Crystal, Space group, Functional, Result
geikielite (TiMgO3), "R-3, no. 148", GGA-PBEsol, "unit-cell volume (hexagonal axes, 30 atoms) 306.0 Å³"
In2MgLi, "P4/mmm, no. 123", r²SCAN, volume of the unit cell (4 atoms) 85.60 Å³
Bi5K11O12, "P1, no. 1", r2SCAN+rVV10, unit cell volume 586.6 Å³; number of formula units Z 1
MgHg2BeTe4, P-4m2, HSE, volume of the unit cell (Z = 1) 250.6 Å³; volume per atom 31.32 Å³
Mg2BeSeTe2, "Imm2, no. 44", PET-OMat-S (machine-learned potential), unit-cell volume 333.5 Å³; number of formula units Z 2; volume per atom 27.79 Å³
IrScLu5O12, "P1, no. 1", MACE-MPA-0+D3(BJ) (machine-learned potential), unit cell volume (Z = 1) 236.0 Å³
Ti2ZrBa3O9, "Pmm2, no. 25", GGA-PBEsol, volume of the conventional unit cell 201.2 Å³; number of atoms in the cell 15
In2ZnSe4, "I-4, no. 82", r2SCAN+rVV10, unit cell volume (Z = 2) 375.1 Å³; volume per atom 26.79 Å³
Al2ZrO5, Cmcm, MACE-MPA-0 (machine-learned potential), unit cell volume 369.8 Å³; number of formula units Z 4
GaCaN, "P42/mmc, no. 131", GGA-PBEsol, volume of the unit cell (Z = 2) 98.67 Å³; volume per atom 16.45 Å³
FeCaSrBaO6, "F-43m, no. 216", mBEEF, conventional cell volume (Z = 4) 552.2 Å³
ordered Cd0.5Zn0.5Se0.5Te0.5, "Pmm2, no. 25", PET-MAD-S 1.6 (machine-learned potential), volume of the conventional unit cell (4 atoms) 114.4 Å³; volume per atom 28.61 Å³